DFT results

We ran HSE06 hybrid DFT on triclinic Ca1 Mn4 O8 (P$\bar{1}$) and found that its computed lowest direct bandgap is 2.46 eV. When trigonal Ag1 Ge2 Te3 (P$\bar{3}$m1) is calculated with r²SCAN+rVV10, the atomic volume is 25.2 Å³/atom. We ran r2SCAN meta-GGA on monoclinic F6 Sn2 Sr1 (C2/c) and found that its shortest Sn–F distance is 2.08 Å and its shortest Sr–F distance is 2.45 Å. When Rb2AsF5 (Cmcm) is calculated with r2SCAN meta-GGA, the CBM effective mass is 1.50 m0. When C49 titanium disilicide (Cmcm) (+4.5% [001] uniaxial strain, lateral dimensions fixed) is calculated with r²SCAN+D3(BJ)-ATM, the density of states N(E) averaged over approximately E$_{F}$ ± 0.2 eV is 0.263 states/eV per atom, the elastic strain energy is 27.43 meV atom⁻¹ and the longitudinal stress in uniaxial tension (+) or compression (−) is 13.36 GPa. When orthorhombic Ga5 Hf1 Ru6 (Cmmm) is calculated with r2SCAN meta-GGA, the imaginary dielectric function ε$_{2}$ (interband only) at 0.5 eV is 67, the imaginary dielectric function ε$_{2}$ (interband only) at 0.75 eV is 34, the imaginary dielectric function ε$_{2}$ (interband only) at 1 eV is 17, the imaginary dielectric function ε$_{2}$ (interband only) at 1.25 eV is 11, the imaginary dielectric function ε$_{2}$ (interband only) at 1.5 eV is 8.7 and the imaginary dielectric function ε$_{2}$ (interband only) at 2 eV is 9.4. When cubic Cu1 S8 Sc5 (F$\bar{4}$3m) is calculated with r2SCAN meta-GGA, the total magnetic moment per atom is 0.00 μ_B/atom. When rhombohedral Te2 Tl1 Y1 (R$\bar{3}$m) is calculated with r²SCAN+rVV10 shifted to the HSE06 gap, the computed onset energy in excess of the band gap E$_{g}$ is 1.50 eV, the direct absorption onset at α = 10 μm⁻¹ is 2.95 eV, the direct absorption coefficient at 589 nm is 0.022 per μm and the limiting efficiency of a 0.5-micrometre-thick solar cell based on the direct absorption spectrum is 4.4 %.